Crystal; Symmetry; Theory; Result
V2Fe3Ge2; R3m; DFT-r2SCAN; specific heat c_v at 298 K 0.373 J/g·K
Hf3Ru2Au; P4/mmm; PBEsol+DMFT; "largest paramagnetic-state d-shell local moment at long times 0.076 μB; largest instantaneous d-shell magnetic moment 1.465 μB; ratio of the quasiparticle effective mass to the band mass 1.032"